- orthorhombic Cd2SiAs4 [Pnma, #62]: DFT (r2SCAN) Frohlich mass (hole) 0.44 m0, electron effective mass in the Fröhlich model 0.33 m0
- huntite-type YAl3(BO3)4: DFT (r2SCAN) Frohlich mass (hole) 20 m0, electron effective mass in the Fröhlich model 4.1 m0
- triclinic ordered Hf0.875Ti0.125O2 [P1, #1]: DFT (r2SCAN) Frohlich mass (hole) 2.3 m0, electron effective mass in the Fröhlich model 14 m0
- calcite-type AlBO3: DFT (r2SCAN) Frohlich mass (hole) 1.9 m0, electron effective mass in the Fröhlich model 1.0 m0